Simulation summary

HSE06 gives Ca2MgAg4In3 [P-4m2] a volume of the unit cell (10 atoms) of 242.0 Å³.
HSE06 gives monoclinic Mg₂Na₃O₆Sb [C2/m, no. 12] a volume of the unit cell (Z = 2) of 264.0 Å³.
optB88-vdW gives Mg2Y3 [P4/mmm] a volume of the unit cell of 279.0 Å³, a number of atoms in the cell of 10 and a volume per atom of 27.90 Å³.
r²SCAN predicts that L12 Ni₃Pt has a volume of the unit cell of 47.56 Å³ and a number of atoms in the cell of 4.
r²SCAN predicts that Sc8CoSn2 [Immm] has a volume of the unit cell (22 atoms) of 483.8 Å³ and a volume per atom of 21.99 Å³.
PET-MAD-S 1.6 (machine-learned potential) predicts that tetragonal Hg₅Se₂Te₃ [I4̄m2, no. 119] has a volume of the unit cell (20 atoms) of 663.9 Å³ and a volume per atom of 33.19 Å³.
MEAM (force field) gives CoPd3 [R-3m] a volume of the unit cell (hexagonal axes, 12 atoms) of 167.2 Å³.
r2SCAN+D3(BJ) gives monoclinic CdO₆Sn₅ [Pm, no. 6] a volume of the unit cell of 204.4 Å³ and a number of formula units Z of 1.